DFT results

Sc5Si3 (P63/mcm) by MS2 → V/N 19.5 Å^3/atom
CrN (100) (Fm3̄m)/SrCN₂ (011̄2) (R3̄m) by r2SCAN+rVV10 with HSE06 band edges → valence band step from SrCN₂ to CrN 1.39 eV, conduction band step from SrCN₂ to CrN -1.40 eV
orthorhombic Cr₂PtO₆ (Pnnm, no. 58) by r2SCAN+U → average second-order on-site IFC of Pt atoms 723 N/m, average second-order on-site IFC of Cr atoms 332 N/m, average second-order on-site IFC of O atoms 238 N/m
Sr3Ga3Si2SbO14 (P321) by HSE → calculated widest DOS gap near the Fermi level EF 5.515 eV, calculated highest occupied to lowest unoccupied eigenvalue gap 5.515 eV
tetragonal ordered Mg₀.₂₅Cd₀.₅Hg₀.₂₅Te (P4̄2m, no. 111), at a pressure of 3 GPa by r²SCAN → lowest zone-centre optic mode frequency (negative when imaginary) 13.24 cm⁻¹
zirconium diboride (ZrB₂), slab cut parallel to the (101̄1) plane, thickness ≈ 13 Å, Ta substituted for the outermost Zr by r²SCAN → density of states N(E) averaged over approximately EF ± 0.2 eV 0.151 states/eV per atom
tetragonal Ni₅Zr₃ (P4/mmm, no. 123) by r²SCAN → mean Bader charge on zirconium atoms 1.46 e, mean Bader charge on nickel atoms -0.88 e
monoclinic W₂BaTeO₉ (P2₁, no. 4), tellurium vacancy defect, in the growth regime where the defect forms most readily by r2SCAN with HSE06 band edges → energy of formation for net charge +1 with the electron chemical potential at the VBM 3.41 eV, energy of formation for net charge 0 with the electron chemical potential at the VBM 4.70 eV, energy of formation for net charge -1 with the electron chemical potential at the VBM 7.28 eV, energy of formation for net charge -2 with the electron chemical potential at the VBM 8.86 eV, energy of formation for net charge -3 with the electron chemical potential at the VBM 11.29 eV, energy of formation for net charge -4 with the electron chemical potential at the VBM 13.59 eV